1. C17H19NO3 (P21): HSE06 computed smallest direct gap 3.13 eV, computed band gap including spin-orbit coupling 3.11 eV
2. tetragonal Br5 Rb1 Sn2 (No. 140), (102) face, top layer Sn, then Br: r2SCAN+rVV10 surface energy γ 0.20 J/m²
3. SrW4Ge (Amm2): r2SCAN ρ 12.12 g/cm3, energy above the convex hull of competing phases 68 meV atom⁻¹, cohesive energy (E_coh) 6.43 eV atom⁻¹, density of states at the Fermi level 0.44 per eV per atom
4. monoclinic O1 Sc4 Zr1 (No. 15), (201) face: r2SCAN+rVV10 surface energy γ 1.66 J/m²
5. Cu2CoSnSe4 (I-4): r2SCAN average electron effective mass 0.39 m_e
6. ErSi/Si(001) contact, with Ir segregation: r2SCAN interfacial energy per unit area (γ_int) 0.63 J/m²
7. Ru4GeSi (P4/mmm): r2SCAN mean atomic volume 15.1 Å^3/atom
8. rhombohedral As10 Co5 Ni5 Sc5 Ti1 Zr4 (No. 160), gap: HSE06, wavelength: 365, period: 100, width: 27, height: 150: Meep, on r2SCAN with the gap of HSE06 wire-grid PER at 365 nm 56.8 dB, 365 nm transmittance as a wire-grid polarizer 65 %
9. orthorhombic Cl8 Sr1 Th1 Tl2 (No. 47): r2SCAN+rVV10 shortest Th–Cl distance 2.77 angstrom, shortest Sr–Cl distance 2.98 angstrom, shortest Tl–Cl distance 3.08 angstrom
10. orthorhombic Cs1 F6 Ga1 Mg1 (No. 74): r2SCAN shortest Ga–F distance 1.87 angstrom, shortest Mg–F distance 1.94 angstrom, shortest Cs–F distance 3.05 angstrom
11. NaPaBr6 (C2/m): r2SCAN+rVV10 average QTAIM atomic volume of Na 9.6 Å³, average QTAIM atomic volume of Pa 18.9 Å³, average QTAIM atomic volume of Br 39.8 Å³
12. Aurivillius-phase SrBi2Ta2O9 (Cmc21), Ta vacancy: HSE06 charge-state transition level (+/0) referenced to the VBM 0.54 eV, charge-state transition level (+/0) under the CBM 3.23 eV, charge-state transition level (0/-) referenced to the VBM 1.36 eV, charge-state transition level (0/-) under the CBM 2.41 eV, charge-state transition level (-/2-) referenced to the VBM 1.55 eV, charge-state transition level (-/2-) under the CBM 2.22 eV
13. monoclinic Cl3 F3 Ge1 Si1 (No. 12): HSE06+D3 cell parameter a 13.22 angstrom, length of lattice vector b 9.614 angstrom, unit cell dimension c 6.331 angstrom, ρ 2.185 g/cm3, average nearest-neighbor distance 1.863 angstrom, conventional unit cell angle β 93.90 deg
14. Ba2GeTe2F2 (P-4m2), neutral F vacancy (site 1 of 2), 28-atom cell, from the pure elements: r2SCAN defect formation enthalpy ΔHf 6.47 eV
15. tetragonal Ag1 Au1 Sn1 (No. 107): r2SCAN-L mean atomic volume 20.5 Å^3/atom
16. orthorhombic ordered Ge₀.₅Si₀.₅O₂ (No. 65), at 9 GPa: PBEsol lowest zone-centre optic mode frequency (negative when imaginary) 157.8 cm^-1, isotropic average of the lattice thermal conductivity tensor at 300 K 63.83 W m⁻¹ K⁻¹, average lattice thermal conductivity of the isotopically pure crystal at 300 K 67.60 W m⁻¹ K⁻¹